Computed values

DD-RSH-CAM gives O vacancy in Ge(TeO3)2 (P21/c) (site 4e at 0.19 0.09 0.24) an E(+2/+1) - E_VBM of 3.10 eV, an E_CBM - E(+2/+1) of 3.73 eV, an E(+1/0) - E_VBM of 3.42 eV and an E_CBM - E(+1/0) of 3.40 eV. r2SCAN+rVV10 with HSE06 band edges predicts that a missing P atom in Ba2P2S6 (P2_1/c) has an E(+1/-1) - E_VBM of 2.25 eV and an E_CBM - E(+1/-1) of 2.05 eV. r2SCAN with HSE06 band edges gives a native Ge interstitial in beta-NaFeO2-type CdGeN2 (remark: further charges may be stable) an E(+2/+1) - E_VBM of 2.19 eV and an E_CBM - E(+2/+1) of 0.08 eV. r²SCAN gives a missing In atom next to a Zn-for-In substitution in bixbyite In2O3 (remark: the host may rearrange around Zn_In–v_In(+1); the host may rearrange around Zn_In–v_In(0)) an E(+1/0) - E_VBM of 0.26 eV. r2SCAN with HSE06 band edges gives Se on P's site in Ba3Si4P6 (P21/m) (site 2e at 0.1 0.25 0.41) an E(+1/0) - E_VBM of 1.07 eV and an E_CBM - E(+1/0) of 0.01 eV. HSE06 predicts that a N-for-O substitution in γ-LiBO2 has an E(+2/+1) - E_VBM of 1.33 eV, an E_CBM - E(+2/+1) of 7.88 eV, an E(+1/0) - E_VBM of 1.73 eV, an E_CBM - E(+1/0) of 7.48 eV, an E(0/-1) - E_VBM of 3.39 eV and an E_CBM - E(0/-1) of 5.82 eV. DD-RSH-CAM predicts that H in an interstitial position in K3BAs2 (C2/c) has an E(+1/0) - E_VBM of 1.10 eV, an E_CBM - E(+1/0) of 1.71 eV, an E(0/-1) - E_VBM of 1.30 eV and an E_CBM - E(0/-1) of 1.51 eV. HSE06 predicts that Al on Zn's site in Mg3ZnO4 (Pmmm) has an E(+1/0) - E_VBM of 4.85 eV and an E_CBM - E(+1/0) of 0.03 eV. HSE06 predicts that a Mo-for-Al substitution in YAG (Y3Al5O12) (Ia-3d) (16a site at (0, 0, 0)) has an E(+3/+2) - E_VBM of 1.50 eV, an E_CBM - E(+3/+2) of 4.81 eV, an E(+2/+1) - E_VBM of 2.45 eV, an E_CBM - E(+2/+1) of 3.86 eV, an E(+1/0) - E_VBM of 3.50 eV and an E_CBM - E(+1/0) of 2.80 eV. DD-RSH-CAM predicts that a N-for-S substitution in MgGa2Se2S2 (R-3m) (remark: further charges may be stable) has an E(0/-1) - E_VBM of 1.09 eV and an E_CBM - E(0/-1) of 1.90 eV. r2SCAN with HSE06 band edges gives C on P's site in ZnAlPSe (R3m) an E(0/-1) - E_VBM of 0.09 eV and an E_CBM - E(0/-1) of 2.82 eV. HSE06 gives a F-for-S substitution in AgCu2PS4 (I-42m) an E(+1/-1) - E_VBM of 1.26 eV and an E_CBM - E(+1/-1) of 1.28 eV. HSE06 gives an As-for-S substitution in Pd3P2S8 (P-3m1) (atomic position 6i: 0.18, 0.82, 0.19) an E(+1/0) - E_VBM of 0.56 eV, an E_CBM - E(+1/0) of 2.03 eV, an E(0/-1) - E_VBM of 1.03 eV and an E_CBM - E(0/-1) of 1.57 eV. DD-RSH-CAM predicts that K on Ba's site in BaAl2O(BO3)2 (R32) (remark: further charges may be stable) has an E(0/-1) - E_VBM of 2.47 eV and an E_CBM - E(0/-1) of 6.78 eV. r2SCAN with HSE06 band edges predicts that a native vanadium interstitial in AlVO4 (C2/m) (remark: further charges may be stable) has an E(+3/+2) - E_VBM of 2.27 eV and an E_CBM - E(+3/+2) of 1.60 eV. r²SCAN gives a Si-on-C antisite next to an As-for-Si substitution in 4H-SiC (remark: As_Si–Si_C(+1) can rearrange into a lower defect; As_Si–Si_C can rearrange into a lower defect) an E(+1/-1) - E_VBM of 2.65 eV. DD-RSH-CAM predicts that O on N's site in Ba2MgC6O6N6 (R-3) has an E(+1/-1) - E_VBM of 5.31 eV, an E_CBM - E(+1/-1) of 2.04 eV, an E(-1/-2) - E_VBM of 7.22 eV and an E_CBM - E(-1/-2) of 0.14 eV. r2SCAN with HSE06 band edges predicts that a F-for-S substitution in Li2SrGeS4 (I-42m) has an E(+1/-1) - E_VBM of 2.04 eV and an E_CBM - E(+1/-1) of 1.21 eV. r2SCAN with HSE06 band edges predicts that a native O interstitial in β-K2CO3 has an E(0/-1) - E_VBM of 2.28 eV, an E_CBM - E(0/-1) of 3.52 eV, an E(-1/-2) - E_VBM of 3.35 eV and an E_CBM - E(-1/-2) of 2.45 eV. r2SCAN with HSE06 band edges predicts that a missing In atom in hexagonal InGaO3 (P6_3/mmc) has an E(-2/-3) - E_VBM of 2.05 eV and an E_CBM - E(-2/-3) of 1.22 eV. r²SCAN predicts that a La-for-Al substitution in amorphous Al25O62.5Si12.5 (mean value for the sites sampled) (remark: the same calculation in HSE06 failed its lab check; a learned potential made the glass) has an E(+1/0) - E_VBM of -0.14 eV and an E(0/-1) - E_VBM of 4.49 eV. r2SCAN with HSE06 band edges gives a Se-for-Sb substitution in half-Heusler ScPtSb (remark: further charges may be stable) an E(+1/0) - E_VBM of 0.90 eV and an E_CBM - E(+1/0) of 0.04 eV. PBE0 gives a Mg-for-Hf substitution next to a F-for-O substitution in ordered Hf0.5Zr0.5O2 (Pc) (ordered alloy) (remark: the host may rearrange around F_O–Mg_Hf(+1)) an E(+1/-1) - E_VBM of 1.64 eV. r2SCAN with HSE06 band edges gives V on U's site in PbUO2(SeO3)2 (Pmc21) (remark: further charges may be stable) an E(+3/0) - E_VBM of 0.65 eV, an E_CBM - E(+3/0) of 2.90 eV, an E(0/-1) - E_VBM of 1.17 eV and an E_CBM - E(0/-1) of 2.38 eV. DD-RSH-CAM gives a missing Cu atom in wurtz-stannite Cu2HgSiS4 an E(0/-1) - E_VBM of 0.07 eV and an E_CBM - E(0/-1) of 2.08 eV. HSE06 predicts that a F-for-O substitution in Ge(SeO3)2 (P2_1/c) (Wyck. 4e, frac. coords [0.29, 0.71, 0.59]) has an E(+1/0) - E_VBM of 2.75 eV, an E_CBM - E(+1/0) of 3.08 eV, an E(0/-1) - E_VBM of 4.21 eV and an E_CBM - E(0/-1) of 1.62 eV. HSE06 predicts that a missing Se atom in AgCd2GaSe4 (I-42m) has an E(+2/0) - E_VBM of 0.85 eV and an E_CBM - E(+2/0) of 0.59 eV. HSE06 predicts that a missing Zn atom in Zn3InGaO6 (R3m) (3a site at (0, 0, 0.12)) (remark: further charges may be stable) has an E(+3/+1) - E_VBM of 0.54 eV, an E_CBM - E(+3/+1) of 2.26 eV, an E(+1/-1) - E_VBM of 0.97 eV, an E_CBM - E(+1/-1) of 1.83 eV, an E(-1/-2) - E_VBM of 1.31 eV and an E_CBM - E(-1/-2) of 1.48 eV. HSE06 predicts that a missing Pt atom in Ti2Pt2SnSi (Pm) (1a site at (0.5, 0, 0.75)) has an E(0/-1) - E_VBM of 0.98 eV and an E_CBM - E(0/-1) of 0.45 eV. DD-RSH-CAM predicts that a missing O atom in double perovskite Sr2AlNbO6 has an E(+2/+1) - E_VBM of 4.00 eV, an E_CBM - E(+2/+1) of 1.73 eV, an E(+1/0) - E_VBM of 4.71 eV, an E_CBM - E(+1/0) of 1.01 eV, an E(0/-1) - E_VBM of 4.76 eV and an E_CBM - E(0/-1) of 0.97 eV. r2SCAN with HSE06 band edges gives a missing F atom in titanite-type CaAlSiO4F an E(+1/0) - E_VBM of 4.37 eV, an E_CBM - E(+1/0) of 2.90 eV, an E(0/-1) - E_VBM of 5.18 eV and an E_CBM - E(0/-1) of 2.09 eV. r2SCAN+rVV10 with HSE06 band edges gives a missing Cd atom in ordered Cd0.5Zn0.5Se (R3m) (remark: further charges may be stable) an E(-1/-2) - E_VBM of 0.91 eV and an E_CBM - E(-1/-2) of 0.81 eV.